compound	space group	case	theory	remark	density of states N(E) averaged over approximately EF ± 0.4 eV [states/eV per atom]
PuSi2	Cmmm	-	DFT (PBEsol)	doubtful: the average over energy may be far from the value at the Fermi level itself, and can even change the other way	1.704
Ce4Rh12Si	Im-3m	neutral Rh vacancy (9-fold site), 34-atom cell	N12	-	1.256